Al2 Co1 Ti1 (P4/mmm)
functional: PET-OMat-S (machine-learned potential)
cell volume V: 56.35 Å³
number of formula units Z: 1

Ga4Te5Se (P1)
functional: DFT-HSE06
unit-cell volume: 311.8 Å³
number of formula units Z: 1
volume per atom: 31.18 Å³

C1 Ge3 Sn4 (P-4m2)
functional: r2SCAN+rVV10+SOC
cell volume: 198.9 Å³
number of atoms in the cell: 8

H1 Mn1 O2 (Pc)
functional: r2SCAN+U
unit cell volume: 66.96 Å³
number of atoms in the cell: 8

Nb2 Ru1 Ti2 (R-3m)
functional: DFT-HSE06
unit cell volume (hexagonal axes, 15 atoms): 245.0 Å³

Lu1 Na1 Rh1 Sb1 (P4222)
functional: PET-MAD-S 1.6 (machine-learned potential)
unit cell volume: 335.1 Å³
number of atoms in the cell: 16

Mg1 S3 Zn2 (P3m1)
functional: PET-OMAD-S (machine-learned potential)
conventional cell volume: 243.4 Å³
number of atoms in the cell: 12

Ag1 Cl6 Cs2 Y1 (Fm-3m)
functional: DFT-PBEsol
cell volume V (40 atoms): 1181 Å³

As1 Cu1 P1 Pd2 (Pmm2)
functional: DFT-PBE
unit cell volume (5 atoms): 91.06 Å³

O3 Sn1 Zr1 (P4mm)
functional: DFT-PBEsol
conventional cell volume: 71.19 Å³
number of atoms in the cell: 5

C1 Ga1 Y3 (Pm-3m)
functional: DFT-r2SCAN
volume of the unit cell (Z = 1): 114.4 Å³

anatase TiO2 (I41/amd)
functional: SevenNet-l3i5 (machine-learned potential)
unit cell volume: 140.8 Å³
number of atoms in the cell: 12